Formula & Symmetry & Method & Wavenumber of the softest optical phonon [cm^-1] \\
\hline
GeO9V3 & P4/ncc & r2SCAN+U & 50 \\
LuMoO4 & C2/c & r2SCAN+U+rVV10 & 113 \\
AlO8W3 & P-1 & r2SCAN+U & 104 \\
CaO2V & R-3m & r2SCAN+U & 215 \\
CoO3Ra2 & Immm & r2SCAN+rVV10 & 69 \\